Calculated properties

Calculations on YMoO$_4$ [C2/c] with r2SCAN+U yield an electron mass (at 18° from the normal to the ab plane) of 0.86 m_e, an electron mass (along b) of 1.4 m_e and an electron mass (at 18° from a) of 2.3 m_e.
With r2SCAN+rVV10, we obtain for CsRb$_2$Tl$_3$Br$_6$ [C2/m] an electron mass (at 19° from [101]) of 0.40 m_e, an electron mass (along b) of 0.41 m_e and an electron mass (at 22° from [10−1]) of 0.70 m_e.
With r2SCAN+rVV10, we obtain for K$_2$InAlSe$_4$ [I$\bar{4}$] an electron mass (in the ab plane) of 0.31 m_e and an electron mass (along c) of 0.35 m_e.
With r2SCAN+U, we obtain for TlMnVF6 [C2] an electron mass (along [101]) of 18 m_e.
With DFT-r2SCAN, we obtain for K$_3$YIn$_2$O$_6$ [C2/m] an electron mass (along a) of 0.34 m_e, an electron mass (along b) of 0.34 m_e and an electron mass (normal to the ab plane) of 0.48 m_e.
With r2SCAN+U, we obtain for Sc$_2$HfVO$_6$ [R3] an electron mass (in the ab plane) of 4.7 m_e and an electron mass (along c) of 9.7 m_e.
With DFT-r2SCAN, we obtain for Na$_3$Cr$_3$SnSe$_8$ [R$\bar{3}$m] an electron mass (in the ab plane) of 0.15 m_e and an electron mass (along c) of 1.3 m_e.
Calculations on CoOs$_2$F$_{12}$ [P$\bar{1}$] with r2SCAN+U+rVV10 yield an electron mass (at 11° from a) of 12 m_e and an electron mass (at 17° from b) of 22 m_e.
With r2SCAN+U+rVV10, we obtain for CsAgMoCl$_6$ [P312] an electron mass (in the ab plane) of 1.1 m_e and an electron mass (along c) of 10 m_e.
With r2SCAN+rVV10, we obtain for AgHBr [Fmmm] an electron mass (along b) of 0.83 m_e, an electron mass (along a) of 0.99 m_e and an electron mass (along c) of 1.1 m_e.
Calculations on RbLiTl2Cl8 [R32] with r2SCAN+rVV10 yield an electron mass (in the ab plane) of 0.63 m_e and an electron mass (along c) of 1.1 m_e.
With r2SCAN+rVV10, we obtain for Pb$_3$Se$_2$Br$_2$ [C2/m] an electron mass (along b) of 0.17 m_e, an electron mass (at 11° from the normal to the bc plane) of 0.28 m_e and an electron mass (at 11° from c) of 1.3 m_e.
Calculations on C10H4F4O2 [P-1] with r2SCAN+rVV10 yield an electron mass (at 18° from [11−1]) of 1.1 m_e, an electron mass (at 16° from [111]) of 2.9 m_e and an electron mass (at 16° from a) of 3.0 m_e.
With r2SCAN+rVV10, we obtain for Tl3LaPu2S6 [C2/m] an electron mass (along b) of 20 m_e and an electron mass (at 5° from a) of 22 m_e.
Calculations on BaGe2O2N2 [Pbcn] with DFT-r2SCAN yield an electron mass (along c) of 0.46 m_e, an electron mass (along b) of 0.46 m_e and an electron mass (along a) of 6.1 m_e.
Calculations on Ca$_3$SiAs$_4$ [Pnma] with DFT-r2SCAN yield an electron mass (along a) of 1.1 m_e, an electron mass (along b) of 1.5 m_e and an electron mass (along c) of 2.8 m_e.
With DFT-r2SCAN, we obtain for orthorhombic sodium perchlorate an electron mass (along b) of 0.61 m_e, an electron mass (along c) of 0.63 m_e and an electron mass (along a) of 0.63 m_e.
Calculations on barium aluminum sulfide (BaAl$_2$S$_4$) [P4/nbm] with r2SCAN+rVV10 yield an electron mass (in the ab plane) of 0.89 m_e and an electron mass (along c) of 0.50 m_e.
With DFT-r2SCAN, we obtain for Si [Pbam] an electron mass (along c) of 0.13 m_e, an electron mass (along a) of 1.4 m_e and an electron mass (along b) of 3.0 m_e. When Si (phase not stated) is measured, the electron mass is 0.19 m_e (light electrons (smaller of two masses)) and the electron mass is 0.19 m_e (smallest effective mass).
Calculations on K$_3$PtIn$_3$O$_8$ [R$\bar{3}$m] with DFT-r2SCAN yield an electron mass (in the ab plane) of 0.74 m_e and an electron mass (along c) of 1.7 m_e.
With r2SCAN+rVV10, we obtain for YPO4·2H2O [C2/c] an electron mass (at 5° from the normal to the ab plane) of 0.53 m_e, an electron mass (at 5° from a) of 0.57 m_e and an electron mass (along b) of 0.61 m_e.
With DFT-r2SCAN, we obtain for NdMoBO6 [P21/c] an electron mass (along b) of 2.8 m_e, an electron mass (at 6° from c) of 6.0 m_e and an electron mass (at 6° from the normal to the bc plane) of 20 m_e.
Calculations on SrCePuN$_3$ [P2$_1$/m] with DFT-r2SCAN yield an electron mass (along b) of 6.2 m_e, an electron mass (at 2° from the normal to the bc plane) of 10 m_e and an electron mass (at 2° from c) of 32 m_e.
With r2SCAN+rVV10, we obtain for CsNaTl$_2$Br$_8$ [I$\bar{4}$] an electron mass (in the ab plane) of 0.48 m_e and an electron mass (along c) of 0.66 m_e.
Calculations on FrYS$_2$ [P6$_3$/mmc] with r2SCAN+rVV10 yield an electron mass (in the ab plane) of 0.47 m_e and an electron mass (along c) of 0.54 m_e.
Calculations on Sr$_3$Cr(BO$_3$)$_3$ [R$\bar{3}$] with r2SCAN+U yield an electron mass (in the ab plane) of 21 m_e and an electron mass (along c) of 3.3 m_e.
Calculations on W$_3$MoTe$_6$Se$_2$ [P$\bar{6}$m2] with r2SCAN+rVV10 yield an electron mass (in the ab plane) of 0.45 m_e.
With r2SCAN+rVV10, we obtain for Cs$_2$RbMgBr$_5$ [Immm] an electron mass (along a) of 0.37 m_e, an electron mass (along c) of 0.41 m_e and an electron mass (along b) of 0.41 m_e.
With r2SCAN+U, we obtain for La2Ni2O5 [C2/c] an electron mass (at 3° from a) of 1.6 m_e, an electron mass (along b) of 1.8 m_e and an electron mass (at 3° from the normal to the ab plane) of 11 m_e.
Calculations on C$_8$H$_{12}$N$_{12}$ [P2$_1$/c] with r2SCAN+rVV10 yield an electron mass (along b) of 5.2 m_e and an electron mass (along c) of 6.3 m_e.
With DFT-r2SCAN, we obtain for Ce$_3$FeAlS$_7$ [P6$_3$] an electron mass (along c) of 3.1 m_e.
With DFT-r2SCAN, we obtain for Sc$_3$GaO$_6$ [Cmc2$_1$] an electron mass (along c) of 2.5 m_e, an electron mass (along a) of 4.7 m_e and an electron mass (along b) of 7.5 m_e.